r2SCAN gives cubic Zr₄C₃N (space group No. 221) a unit cell volume (Z = 1) of 102.6 Å³.

GFN1-xTB (tight binding) gives tetragonal Al₃InP₄ (space group No. 139) a unit-cell volume of 291.5 Å³ and a number of formula units Z of 2.

r2SCAN predicts that columbite Nb₂MgO₆ has a unit cell volume (Z = 4) of 408.6 Å³.

MACE-MPA-0 (machine-learned potential) gives rhombohedral MoZrLi₂O₆ (space group No. 146) a cell volume V (hexagonal axes) of 337.8 Å³ and a number of formula units Z of 3.

r2SCAN+U gives monoclinic MnCoBi₂O₆ (space group No. 15) a cell volume V (Z = 4) of 476.8 Å³.

PET-OMat-S (machine-learned potential) gives tetragonal Cd₂Ni₃Co₃N₂ (space group No. 115) a cell volume (Z = 1) of 114.9 Å³ and a volume per atom of 11.49 Å³.

SevenNet-l3i5 (machine-learned potential) gives ZrRuFeSn (space group F-43m) a conventional cell volume of 263.2 Å³, a number of formula units Z of 4 and a volume per atom of 16.45 Å³.

SCAN predicts that Rh (space group Fm-3m) has a unit cell volume (4 atoms) of 53.92 Å³.